Calculated properties

We ran DFT (PBEsol) on zinc telluride and found that its unit-cell volume is 223.5 Å³ and its number of atoms in the cell is 8.
When the tungsten aluminum germanide W4AlGe (I422) is calculated with r2SCAN+SOC, the unit cell volume (12 atoms) is 182.4 Å³.
When IrRhPt10 intermetallic (C2/m) is calculated with HSE06 hybrid DFT, the unit-cell volume (24 atoms) is 357.7 Å³ and the volume per atom is 14.90 Å³.
When the hafnium technetium oxide Hf15TcO32 (Cm) is calculated with r2SCAN meta-GGA, the cell volume (96 atoms) is 953.3 Å³.
When the barium tin germanide BaSn2Ge2 (I4/mmm) is calculated with HISS+SOC, the cell volume is 284.0 Å³ and the number of formula units Z is 2.
We ran PBE+U on the zinc chromium fluoride ZnCrF5 (C2/c) and found that its volume of the conventional unit cell is 374.6 Å³, its number of formula units Z is 4 and its volume per atom is 13.38 Å³.
When Fe2O2Cl (C2/m) is calculated with r2SCAN+U, the unit-cell volume (20 atoms) is 288.0 Å³ and the volume per atom is 14.40 Å³.
We ran HSE06+D3 on Nb4O5I10 (C2) and found that its volume of the unit cell is 1094 Å³ and its number of formula units Z is 2.
We ran PET-OMAD-S (machine-learned potential) on the scandium indium aluminum nitride Sc2InAlN4 (R-3m) and found that its unit cell volume (hexagonal axes) is 259.0 Å³ and its number of formula units Z is 3.
We ran PET-OMat-S (machine-learned potential) on B2 AuMg (Pm-3m) and found that its unit cell volume (2 atoms) is 36.09 Å³.
When the barium nickel aluminum nitride Ba2NiAlN3 (Cmcm) is calculated with r2SCAN meta-GGA, the volume of the conventional unit cell is 513.5 Å³ and the number of atoms in the cell is 28.
When TaV2N3 (Cm) is calculated with DFT (PBEsol), the unit cell volume (12 atoms) is 110.6 Å³ and the volume per atom is 9.214 Å³.
We ran r2SCAN meta-GGA on the vanadium cobalt silicide VCoSi (Pnma) and found that its volume of the unit cell is 141.2 Å³, its number of formula units Z is 4 and its volume per atom is 11.77 Å³.
When V4C3N (Pm-3m) is calculated with DFT (PBEsol), the conventional cell volume is 69.30 Å³ and the number of formula units Z is 1.
When the hafnium tin titanium selenide HfSnTiSe6 (Cm) is calculated with rVV10, the unit cell volume is 468.1 Å³ and the number of formula units Z is 2.
When CuSnBi intermetallic (F-43m) is calculated with r2SCAN meta-GGA, the volume of the unit cell (Z = 4) is 291.6 Å³.